DFT-r2SCAN gives Y3Au4Si4 (Immm) a real dielectric function ε1(633 nm) of 8.7 and an imaginary permittivity ε″ at 633 nm of 20.
r2SCAN+rVV10 gives Ba8Cu3In4N5 (Immm) a real dielectric function ε1(633 nm) of 7.1 and an imaginary permittivity ε″ at 633 nm of 11.
DFT-r2SCAN predicts that Ga₄Ge₄Sr₃ (C2/m, #12) has a real dielectric function ε1(633 nm) of 8.4 and an imaginary permittivity ε″ at 633 nm of 18.
DFT-r2SCAN gives AgSe₂Sn (P4/mmm, #123) a real dielectric function ε1(633 nm) of 11 and an imaginary permittivity ε″ at 633 nm of 7.4.